Simulation summary

monoclinic Co2ZnB [C2/m, no. 12] by PBEsol → unit cell volume 153.0 Å³, number of atoms in the cell 16
tetragonal BaCoO2H [P4/mmm, no. 123] by MACE-MPA-0 (machine-learned potential) → unit cell volume (5 atoms) 62.64 Å³
trigonal ordered CdS0.5Se0.5 [P3m1, no. 156] by LDA → unit cell volume 103.8 Å³, number of atoms in the cell 4
orthorhombic Sc3GaAlSb5 [Imm2, no. 44] by r2SCAN → unit cell volume (Z = 2) 665.1 Å³, volume per atom 33.25 Å³
MgNb2S4 [Pnnm] by r2SCAN → unit cell volume (Z = 2) 253.4 Å³
orthorhombic Pb2BiTaO6 [Amm2, no. 38] by PBEsol → unit cell volume (Z = 2) 332.8 Å³
SiGe [Pmma] by AM05 → unit cell volume 85.28 Å³, number of formula units Z 2, volume per atom 21.32 Å³
Sc3InN4 [Pm-3m] by PBE+rVV10L → unit cell volume (8 atoms) 94.75 Å³, volume per atom 11.84 Å³
YGaTe2 [R-3m] by r2SCAN+rVV10 → unit cell volume (hexagonal axes) 367.9 Å³, number of formula units Z 3
WRu2Cu [Cmcm] by r2SCAN+SOC → unit cell volume 218.2 Å³, number of atoms in the cell 16
hexagonal TmPdZn [P-62m, no. 189] by PBE → unit cell volume 173.3 Å³, number of atoms in the cell 9
tetragonal SrMg2Ge2 [I4/mmm, no. 139] by PBEsol → unit cell volume (Z = 2) 230.1 Å³
Co [Fm-3m] by MACE-MPA-0 (machine-learned potential) → unit cell volume (4 atoms) 43.60 Å³, volume per atom 10.90 Å³
monoclinic Sr2Ag2ZrSe3S2 [C2/m, no. 12] by SevenNet-0+D3(BJ) (machine-learned potential) → unit cell volume 471.4 Å³, number of formula units Z 2
monoclinic Sc2AlGaN4 [C2/m, no. 12] by PET-OMAD-S (machine-learned potential) → unit cell volume 160.1 Å³, number of formula units Z 2
monoclinic ordered InP0.5As0.5 [Pm, no. 6] by PBEsol → unit cell volume (12 atoms) 321.0 Å³
monoclinic GaNb3N6 [P2_1/m, no. 11] by r2SCAN → unit cell volume (20 atoms) 215.2 Å³, volume per atom 10.76 Å³
orthorhombic W2Al3Ge [Amm2, no. 38] by r2SCAN → unit cell volume 181.3 Å³, number of atoms in the cell 12, volume per atom 15.11 Å³
orthorhombic Mg2CdSc6Zn3 [Cmmm, no. 65] by PET-OMat-S (machine-learned potential) → unit cell volume (Z = 2) 500.1 Å³
cubic K3W4O12 [Im-3m, no. 229] by PET-OMAD-S (machine-learned potential) → unit cell volume 471.8 Å³, number of formula units Z 2
trigonal ordered MoS1.25Se0.75 [P3m1, no. 156] by GFN1-xTB (tight binding) (remark: doubtful: it relaxed to a cell whose proportions differ from the given one's by over 8%) → unit cell volume 225.1 Å³, number of atoms in the cell 12
monoclinic Cu3AgIn [C2/m, no. 12] by r2SCAN → unit cell volume 296.2 Å³, number of atoms in the cell 20
Sc3Mn3SiP2 [P-62m] by r2SCAN → unit cell volume (9 atoms) 139.0 Å³, volume per atom 15.44 Å³
monoclinic Sr2Mg2ZnAu3Al4 [Cm, no. 8] by PBEsol → unit cell volume 508.0 Å³, number of atoms in the cell 24, volume per atom 21.17 Å³
hexagonal MgPdGa [P-6m2, no. 187] by WC → unit cell volume (3 atoms) 48.70 Å³, volume per atom 16.23 Å³
Pb3GeTe4 [P4/mmm] by SevenNet-0 (machine-learned potential) → unit cell volume 268.0 Å³, number of atoms in the cell 8
orthorhombic ordered Si0.5Sn0.5 [Imm2, no. 44] by SevenNet-0 (machine-learned potential) → unit cell volume 549.7 Å³, number of atoms in the cell 20, volume per atom 27.49 Å³
monoclinic Cd16Zn7SnSe16S8 [Pm, no. 6] by HSEsol → unit cell volume 1210 Å³, number of atoms in the cell 48
cubic LaIn3 [Pm-3m, no. 221] by r2SCAN → unit cell volume 108.3 Å³, number of formula units Z 1, volume per atom 27.08 Å³
cinnabar-type HgSe by PBEsol → unit cell volume (6 atoms) 152.2 Å³
cubic CaMo2O4 [Fd-3m, no. 227] by r2SCAN+U → unit cell volume 764.4 Å³, number of formula units Z 8
tetragonal CuZrP2 [P4/nmm, no. 129] by PBEsol → unit cell volume 117.2 Å³, number of atoms in the cell 8